Simulation summary

## Ag3As2K3 (R-3m, no. 166)
DFT-LDA results
volume of the unit cell (hexagonal axes, 24 atoms): 605.4 Å³

## Cu2MgSi2Sr (P-3m1, no. 164)
DFT (PBEsol) results
cell volume: 107.0 Å³
number of formula units Z: 1

## MnNi2Pt (C2/m, no. 12)
r²SCAN+rVV10 results
unit-cell volume (Z = 2): 99.24 Å³

## PtSiTa (Pnma, no. 62)
r²SCAN+rVV10 results
unit cell volume: 180.4 Å³
number of atoms in the cell: 12

## Al4LaY (F-43m)
DFT-LDA results
conventional cell volume: 489.9 Å³
number of atoms in the cell: 24

## Ir2NpSi2 (I4/mmm, no. 139)
r2SCAN meta-GGA results
unit cell volume: 167.6 Å³
number of atoms in the cell: 10

## AlNaSe2 (I-42d, no. 122)
r2SCAN meta-GGA results
cell volume: 418.7 Å³
number of atoms in the cell: 16
volume per atom: 26.17 Å³

## Al2BaZn3 (Cmcm, no. 63)
r2SCAN meta-GGA results
volume of the unit cell: 491.8 Å³
number of atoms in the cell: 24